## orthorhombic Ca₂Pd₃ [#71]
r²SCAN results
EFG tensor eigenvalue Vzz for Ca: -2.09 ×10²¹ V/m²
ηQ(Ca): 0.35
Ca quadrupolar coupling constant CQ (absolute value): 2.06 MHz
highest nuclear quadrupole resonance frequency of calcium: 0.436 MHz

## tetragonal KHgAsO₄ [#82]
r²SCAN results
density-of-states mass of conduction electrons: 0.55 m₀
effective density of states in the conduction band at room temperature: 1e+19 cm⁻³
effective mass of holes: 11 m₀
valence band DOS mass: 22 m₀
valence band effective density of states Nv at room temperature: 2.6e+21 cm⁻³
ΔE(VB1–VB2): 0.18 eV

## amorphous hafnium-oxygen (33.3 at.% Hf and 66.7 at.% O), interstitial C atom (Cᵢ), average over sites
HSE results
remark: this method missed its lab check; a learned potential made the glass
ε_vert(+1→0) − E_VBM: 5.00 eV
vertical transition level (+1 → 0), depth below the conduction band minimum: 0.62 eV
ε_vert(0→+1) − E_VBM: 1.78 eV
vertical transition level (0 → +1), depth below the conduction band minimum: 3.84 eV
ε_vert(0→-1) − E_VBM: 5.04 eV
vertical transition level (0 → -1), depth below the conduction band minimum: 0.64 eV

## monoclinic Cs₂Mg₂Te₃ [#12]
HSE results
calculated direct gap Eg^dir: 2.60 eV
calculated electronic band gap Eg with SOC included: 2.44 eV
calculated direct band gap with SOC: 2.49 eV

## tetragonal YInV₂O₈ [#119]
r²SCAN results
EFG tensor eigenvalue Vzz for Y: 8.71 ×10²¹ V/m²
ηQ(Y): 0.00
EFG tensor eigenvalue Vzz for In: 6.56 ×10²¹ V/m²
ηQ(In): 0.00
In quadrupolar coupling constant CQ (absolute value): 122 MHz
highest nuclear quadrupole resonance frequency of indium: 20.4 MHz

## monoclinic Rb₂Bi₂US₆ [#12]
HSE results
calculated direct gap Eg^dir: 2.69 eV

## orthorhombic Ba₇Se₅S [#63]
r²SCAN+rVV10 results
number of electrons per f.u. not assigned to any atom: 0.16

## orthorhombic Ca₅LaIn₆ [#65]
r²SCAN results
DOS at the Fermi level: 0.47 per eV per atom

## trigonal Sr₂NiZn₆ [#164]
r²SCAN results
mean Bader atomic volume of strontium: 18.7 Å^3
mean Bader atomic volume of nickel: 18.7 Å^3
mean Bader atomic volume of zinc: 20.1 Å^3

## SrH2PbO2BrCl [Cm], +3% uniaxial strain along [100]
r²SCAN results
lowest zone-centre optic mode frequency (negative when imaginary): 47.29 cm⁻¹
average ε∞: 3.491
n∞ (orientational average): 1.868

## Fr3NaMn2Cl8 [P-3m1]
r²SCAN+U+rVV10 results
first-neighbor distance r(Mn–Cl): 2.31 angstrom
first-neighbor distance r(Na–Cl): 2.75 angstrom
first-neighbor distance r(Fr–Cl): 3.37 angstrom

## orthorhombic Ce₂NCl₃(011) slab [#72], Ce-terminated, with Cl beneath
r²SCAN+U results
energy of occupied surface states above the valence band maximum: 0.12 eV
energy of the lowest unoccupied surface state below the CBM: 0.14 eV
mean in-plane tensile surface stress: -0.1 N/m